DFT results

According to r2SCAN with HSE06 band edges, a nitrogen substitutional on oxygen (N_O) in Sr6ZrO8 (Fm-3m, #225) (24e site at (0.21, 0, 0), most favorable growth conditions for the defect) (remark: further charges may be stable) has a formation energy with Fermi level at valence band top (charge +3) of -1.85 eV, a formation energy with Fermi level at valence band top (charge 0) of 1.98 eV and a formation energy with Fermi level at valence band top (charge -1) of 4.41 eV. According to r2SCAN with HSE06 band edges, a sulfur-site vacancy (V_S) in Sc2Se2S (C2/m, #12) (under the most favorable growth conditions for the defect) (remark: further charges may be stable) has a formation energy with Fermi level at valence band top (charge +2) of -0.42 eV, a formation energy with Fermi level at valence band top (charge +1) of 1.06 eV and a formation energy with Fermi level at valence band top (charge 0) of 2.58 eV.